| compound | space group | functional | result |
|---|---|---|---|
| Zr6N | P-31m | r²SCAN | E_hull 18 meV per atom; E_coh per atom 6.14 eV atom⁻¹; electronic DOS g(EF) 0.84 per eV per atom; band-structure Sommerfeld coefficient γ_band 13.86 mJ/(mol K²); theoretical density 6.43 g/cm^3 |
| orthorhombic VNiRuRh intermetallic | Pmmm | r²SCAN | E_hull 22 meV per atom; E_coh per atom 5.52 eV atom⁻¹; electronic DOS g(EF) 0.65 per eV per atom; band-structure Sommerfeld coefficient γ_band 6.12 mJ/(mol K²); theoretical density 10.34 g/cm^3 |
| monoclinic BaAu2As2 (barium gold arsenide) | C2/m | r²SCAN | E_hull 74 meV per atom; E_coh per atom 3.53 eV atom⁻¹; electronic DOS g(EF) 0.41 per eV per atom; band-structure Sommerfeld coefficient γ_band 4.85 mJ/(mol K²); theoretical density 9.27 g/cm^3; formation enthalpy with spin-orbit coupling -0.606 eV atom⁻¹ |
| TiNb6In | Pm-3 | r²SCAN | E_hull 21 meV per atom; E_coh per atom 5.76 eV atom⁻¹; electronic DOS g(EF) 1.24 per eV per atom; band-structure Sommerfeld coefficient γ_band 23.44 mJ/(mol K²); theoretical density 8.16 g/cm^3 |